Simulation summary

With DFT-PBEsol, we obtain for K$_2$Br$_3$ [R$\bar{3}$c] a volume of the conventional unit cell (hexagonal axes, 30 atoms) of 1053 Å³.
With revTPSS, we obtain for WCrO$_6$ [P4mm] a unit cell volume (Z = 1) of 108.3 Å³.
Calculations on B2SeS [R3m] with r²SCAN+rVV10 yield a unit cell volume (hexagonal axes) of 179.5 Å³ and a number of formula units Z of 3.
Calculations on Hf$_2$Cr$_3$Si [P6$_3$/mmc] with MACE-MPA-0 (machine-learned potential) yield a cell volume V of 178.4 Å³ and a number of atoms in the cell of 12.
Calculations on cubic germanium monotelluride [Fm$\bar{3}$m] with rVV10 yield a unit-cell volume of 226.1 Å³, a number of formula units Z of 4 and a volume per atom of 28.26 Å³.
Calculations on Rb$_2$AgAuTe$_2$ [P2/m] with DFT-r2SCAN yield a volume of the conventional unit cell of 224.0 Å³ and a number of formula units Z of 1.
With OFR2, we obtain for TaW$_4$N$_5$ [Amm2] a volume of the unit cell (20 atoms) of 206.0 Å³.
With rVV10, we obtain for ε-molybdenum(VI) oxide a conventional cell volume of 103.3 Å³, a number of atoms in the cell of 8 and a volume per atom of 12.91 Å³.
Calculations on Ba$_2$HgP$_2$ [P4/mbm] with DFT-r2SCAN yield a cell volume of 299.3 Å³, a number of atoms in the cell of 10 and a volume per atom of 29.93 Å³.
With PET-OMAD-S+D3(BJ) (machine-learned potential), we obtain for YSc2GaN4 [R3m] a unit cell volume (hexagonal axes, Z = 3) of 268.4 Å³.
Calculations on Pb$_{15}$CdO$_{16}$ [Cm] with HSE06+D3 yield a volume of the conventional unit cell (Z = 2) of 1177 Å³.
Calculations on As2Sb2Te3 [C2/m] with r²SCAN+rVV10 yield a unit cell volume (Z = 2) of 401.2 Å³ and a volume per atom of 28.66 Å³.
With DFT-HSE06, we obtain for Ti$_2$InC MAX phase a unit cell volume of 118.7 Å³ and a number of atoms in the cell of 8.
Calculations on antiperovskite Fe$_3$SnN [Pm$\bar{3}$m] with DFT-r2SCAN yield a unit-cell volume of 59.95 Å³ and a number of formula units Z of 1.
With DFT-r2SCAN, we obtain for Mg$_2$Y$_3$Al [P$\bar{3}$m1] a unit-cell volume (6 atoms) of 156.0 Å³.
With SevenNet-l3i5 (machine-learned potential), we obtain for InGa2SbAs2 [P3m1] a unit cell volume of 165.7 Å³, a number of atoms in the cell of 6 and a volume per atom of 27.62 Å³.
Calculations on CaPt$_3$Al$_2$ [P6/mmm] with DFT-HSE06 yield a volume of the unit cell of 105.7 Å³, a number of formula units Z of 1 and a volume per atom of 17.62 Å³.
With r²SCAN+rVV10, we obtain for NaCaAg2Te4 [I4mm] a cell volume of 429.1 Å³ and a number of atoms in the cell of 16.
With DFT-PBEsol, we obtain for Hf$_2$Ta$_3$CN$_4$ [Cm] a conventional cell volume of 219.2 Å³ and a number of atoms in the cell of 20.
Calculations on Cu$_2$ZnPbS$_4$ [I$\bar{4}$2m] with DFT-PBEsol yield a unit cell volume (Z = 2) of 322.7 Å³ and a volume per atom of 20.17 Å³.
Calculations on TaC [P63/mmc] with DFT-PBEsol yield a volume of the unit cell of 51.63 Å³, a number of formula units Z of 2 and a volume per atom of 12.91 Å³.
With DFT (LDA), we obtain for IrPt$_2$ [P$\bar{3}$m1] a unit-cell volume (3 atoms) of 43.28 Å³.
With r²SCAN+U, we obtain for CoMnAsO$_6$ [C2/c] a unit cell volume (Z = 4) of 342.7 Å³.
Calculations on Ca2NH [R-3m] with vdW-DF2 yield a unit cell volume (hexagonal axes, 12 atoms) of 200.7 Å³.